Calculated properties

We ran DFT-r2SCAN on Ge1 Ru4 Ti3 in Pmmm and found that its electric field gradient (EFG) V_zz at germanium nuclei is 5.74 ×10²¹ V/m², its asymmetry parameter of the electric field gradient at Ge is 0.07, its absolute value of the nuclear quadrupole coupling constant of germanium is 27.2 MHz and its position of the highest-frequency peak in the germanium NQR spectrum is 4.53 MHz.
When In1 O3 Si1 in P-31m is calculated with DFT-r2SCAN, the electric field gradient (EFG) V_zz at oxygen nuclei is -7.53 ×10²¹ V/m², the asymmetry parameter of the electric field gradient at O is 0.15, the absolute value of the nuclear quadrupole coupling constant of oxygen is 4.66 MHz and the position of the highest-frequency peak in the oxygen NQR spectrum is 1.39 MHz.
When CaCrO4·H2O in Pbca is calculated with DFT-r2SCAN, the electric field gradient (EFG) V_zz at calcium nuclei is 1.57 ×10²¹ V/m², the asymmetry parameter of the electric field gradient at Ca is 0.86, the absolute value of the nuclear quadrupole coupling constant of calcium is 1.55 MHz, the position of the highest-frequency peak in the calcium NQR spectrum is 0.306 MHz, the electric field gradient (EFG) V_zz at chromium nuclei is 1.87 ×10²¹ V/m² and the asymmetry parameter of the electric field gradient at Cr is 0.57.
We ran DFT-r2SCAN on Sr2Pt4CuSb3 in P-4m2 and found that its electric field gradient (EFG) V_zz at strontium nuclei is -0.31 ×10²¹ V/m², its absolute value of the nuclear quadrupole coupling constant of strontium is 2.28 MHz, its position of the highest-frequency peak in the strontium NQR spectrum is 0.379 MHz, its electric field gradient (EFG) V_zz at copper nuclei is 1.68 ×10²¹ V/m² and its asymmetry parameter of the electric field gradient at Cu is 0.00.
We ran DFT-r2SCAN on Ce1 Na3 S6 Y2 in C2/m and found that its electric field gradient (EFG) V_zz at yttrium nuclei is 1.45 ×10²¹ V/m² and its asymmetry parameter of the electric field gradient at Y is 0.09.
We ran r2SCAN+U+rVV10 on N1 Ni1 O5 P1 in Pmn2_1 and found that its electric field gradient (EFG) V_zz at nitrogen nuclei is -11.7 ×10²¹ V/m², its asymmetry parameter of the electric field gradient at N is 0.13, its absolute value of the nuclear quadrupole coupling constant of nitrogen is 5.77 MHz and its position of the highest-frequency peak in the nitrogen NQR spectrum is 4.52 MHz.
We ran r2SCAN+rVV10 on Hg1 K1 Sb1 Te3 in Cmc2_1 and found that its electric field gradient (EFG) V_zz at potassium nuclei is -0.073 ×10²¹ V/m², its absolute value of the nuclear quadrupole coupling constant of potassium is 0.106 MHz, its position of the highest-frequency peak in the potassium NQR spectrum is 0.053 MHz and its electric field gradient (EFG) V_zz at antimony nuclei is -1.35 ×10²¹ V/m².
When Al(SO4)(OH) in C2/c is calculated with DFT-r2SCAN, the electric field gradient (EFG) V_zz at aluminum nuclei is -3.04 ×10²¹ V/m², the asymmetry parameter of the electric field gradient at Al is 0.26, the absolute value of the nuclear quadrupole coupling constant of aluminum is 10.8 MHz, the position of the highest-frequency peak in the aluminum NQR spectrum is 3.19 MHz, the electric field gradient (EFG) V_zz at hydrogen nuclei is 4.14 ×10²¹ V/m² and the asymmetry parameter of the electric field gradient at H is 0.12.
We ran DFT-r2SCAN on Ba2 Mg1 N6 Re2 in R-3m and found that its electric field gradient (EFG) V_zz at barium nuclei is 14.2 ×10²¹ V/m², its asymmetry parameter of the electric field gradient at Ba is 0.00, its absolute value of the nuclear quadrupole coupling constant of barium is 81.0 MHz, its position of the highest-frequency peak in the barium NQR spectrum is 40.5 MHz, its electric field gradient (EFG) V_zz at magnesium nuclei is -0.28 ×10²¹ V/m² and its asymmetry parameter of the electric field gradient at Mg is 0.00.
We ran r2SCAN+U+rVV10 on I6 Mg1 V1 in R-3m and found that its electric field gradient (EFG) V_zz at magnesium nuclei is -0.20 ×10²¹ V/m², its asymmetry parameter of the electric field gradient at Mg is 0.00, its absolute value of the nuclear quadrupole coupling constant of magnesium is 0.961 MHz, its position of the highest-frequency peak in the magnesium NQR spectrum is 0.288 MHz, its electric field gradient (EFG) V_zz at vanadium nuclei is -7.58 ×10²¹ V/m² and its asymmetry parameter of the electric field gradient at V is 0.00.
We ran DFT-r2SCAN on Al2 Ge1 Hf1 in I4/mmm and found that its electric field gradient (EFG) V_zz at hafnium nuclei is -12.2 ×10²¹ V/m², its asymmetry parameter of the electric field gradient at Hf is 0.00, its absolute value of the nuclear quadrupole coupling constant of hafnium is 991 MHz, its position of the highest-frequency peak in the hafnium NQR spectrum is 212 MHz, its electric field gradient (EFG) V_zz at aluminum nuclei is 0.42 ×10²¹ V/m² and its asymmetry parameter of the electric field gradient at Al is 0.00.
We ran r2SCAN+rVV10 on Bi2 S2 Se1 in R-3m and found that its electric field gradient (EFG) V_zz at sulfur nuclei is -3.71 ×10²¹ V/m², its asymmetry parameter of the electric field gradient at S is 0.00, its absolute value of the nuclear quadrupole coupling constant of sulfur is 6.23 MHz and its position of the highest-frequency peak in the sulfur NQR spectrum is 3.11 MHz.
When RaSrTe2 in R-3m is calculated with r2SCAN+rVV10, the electric field gradient (EFG) V_zz at tellurium nuclei is -0.23 ×10²¹ V/m² and the asymmetry parameter of the electric field gradient at Te is 0.00.
When Sr1 Te8 Zr4 in C2/m is calculated with r2SCAN+rVV10, the electric field gradient (EFG) V_zz at strontium nuclei is -5.10 ×10²¹ V/m², the asymmetry parameter of the electric field gradient at Sr is 0.11, the absolute value of the nuclear quadrupole coupling constant of strontium is 37.6 MHz and the position of the highest-frequency peak in the strontium NQR spectrum is 6.26 MHz.
We ran r2SCAN+U+rVV10 on MnHfBr6 in P-31c and found that its electric field gradient (EFG) V_zz at manganese nuclei is 0.129 ×10²¹ V/m², its asymmetry parameter of the electric field gradient at Mn is 0.00, its absolute value of the nuclear quadrupole coupling constant of manganese is 1.03 MHz, its position of the highest-frequency peak in the manganese NQR spectrum is 0.309 MHz, its electric field gradient (EFG) V_zz at hafnium nuclei is -0.69 ×10²¹ V/m² and its asymmetry parameter of the electric field gradient at Hf is 0.00.
We ran DFT-r2SCAN on As1 Ca1 O2 Pa1 in I4mm and found that its electric field gradient (EFG) V_zz at calcium nuclei is 0.50 ×10²¹ V/m², its asymmetry parameter of the electric field gradient at Ca is 0.00, its absolute value of the nuclear quadrupole coupling constant of calcium is 0.496 MHz, its position of the highest-frequency peak in the calcium NQR spectrum is 0.106 MHz, its electric field gradient (EFG) V_zz at arsenic nuclei is -3.76 ×10²¹ V/m² and its asymmetry parameter of the electric field gradient at As is 0.00.
We ran r2SCAN+rVV10 on Se3 Sr1 Y2 in Immm and found that its electric field gradient (EFG) V_zz at strontium nuclei is -2.69 ×10²¹ V/m², its asymmetry parameter of the electric field gradient at Sr is 0.34, its absolute value of the nuclear quadrupole coupling constant of strontium is 19.8 MHz, its position of the highest-frequency peak in the strontium NQR spectrum is 3.27 MHz, its electric field gradient (EFG) V_zz at yttrium nuclei is 2.50 ×10²¹ V/m² and its asymmetry parameter of the electric field gradient at Y is 0.06.
When Cl8 Cu2 Na1 Te1 in P-1 is calculated with r2SCAN+U+rVV10, the electric field gradient (EFG) V_zz at sodium nuclei is -0.65 ×10²¹ V/m², the asymmetry parameter of the electric field gradient at Na is 0.67, the absolute value of the nuclear quadrupole coupling constant of sodium is 1.63 MHz, the position of the highest-frequency peak in the sodium NQR spectrum is 0.871 MHz, the electric field gradient (EFG) V_zz at copper nuclei is -8.03 ×10²¹ V/m² and the asymmetry parameter of the electric field gradient at Cu is 0.45.
When Ni3 Ti1 Zn2 in P4/mmm is calculated with DFT-r2SCAN, the electric field gradient (EFG) V_zz at titanium nuclei is -0.89 ×10²¹ V/m², the asymmetry parameter of the electric field gradient at Ti is 0.00, the absolute value of the nuclear quadrupole coupling constant of titanium is 5.33 MHz, the position of the highest-frequency peak in the titanium NQR spectrum is 1.14 MHz, the electric field gradient (EFG) V_zz at zinc nuclei is -0.40 ×10²¹ V/m² and the asymmetry parameter of the electric field gradient at Zn is 0.00.
We ran DFT-r2SCAN on Al2 Mg1 Mn1 Pt4 in R-3m and found that its electric field gradient (EFG) V_zz at magnesium nuclei is 0.08 ×10²¹ V/m², its asymmetry parameter of the electric field gradient at Mg is 0.00, its absolute value of the nuclear quadrupole coupling constant of magnesium is 0.400 MHz, its position of the highest-frequency peak in the magnesium NQR spectrum is 0.120 MHz and its asymmetry parameter of the electric field gradient at Mn is 0.00.
When C3H6BiN9O in P2_1/c is calculated with r2SCAN+rVV10, the electric field gradient (EFG) V_zz at bismuth nuclei is -10.9 ×10²¹ V/m², the asymmetry parameter of the electric field gradient at Bi is 0.46, the absolute value of the nuclear quadrupole coupling constant of bismuth is 112 MHz, the position of the highest-frequency peak in the bismuth NQR spectrum is 18.3 MHz, the electric field gradient (EFG) V_zz at oxygen nuclei is -16.4 ×10²¹ V/m² and the asymmetry parameter of the electric field gradient at O is 0.08.
When Fe2 Ge2 Th1 in I4/mmm is calculated with DFT-r2SCAN, the electric field gradient (EFG) V_zz at thorium nuclei is -12.3 ×10²¹ V/m², the asymmetry parameter of the electric field gradient at Th is 0.55, the absolute value of the nuclear quadrupole coupling constant of thorium is 926 MHz, the position of the highest-frequency peak in the thorium NQR spectrum is 264 MHz, the electric field gradient (EFG) V_zz at iron nuclei is -1.51 ×10²¹ V/m² and the asymmetry parameter of the electric field gradient at Fe is 0.15.
We ran DFT-r2SCAN on Al1 B2 Zr2 in Cmmm and found that its electric field gradient (EFG) V_zz at zirconium nuclei is -2.86 ×10²¹ V/m², its asymmetry parameter of the electric field gradient at Zr is 0.18, its absolute value of the nuclear quadrupole coupling constant of zirconium is 12.2 MHz, its position of the highest-frequency peak in the zirconium NQR spectrum is 3.63 MHz, its electric field gradient (EFG) V_zz at aluminum nuclei is -0.49 ×10²¹ V/m² and its asymmetry parameter of the electric field gradient at Al is 0.60.
When WMo2Te2Se2S2 in P3m1 is calculated with r2SCAN+rVV10, the electric field gradient (EFG) V_zz at tungsten nuclei is -20.2 ×10²¹ V/m² and the asymmetry parameter of the electric field gradient at W is 0.00.